DFT results

Task: estimate the PET-OMat-S (machine-learned potential) result for Nb3Cr (C2/m).
Answer: cell volume V (8 atoms) 133.4 Å³

Q: What does r²SCAN give for rock-salt ScS (Fm-3m)?
A: The unit cell volume is 141.6 Å³ and the number of atoms in the cell is 8.

Q: What does GFN1-xTB (tight binding) give for In4AlP5 (I-4m2)?
A: The volume of the unit cell (20 atoms) is 507.6 Å³.

Task: estimate the r²SCAN result for Ca2Ag9Sn (R-3m).
Answer: unit cell volume (hexagonal axes) 752.4 Å³ and number of formula units Z 3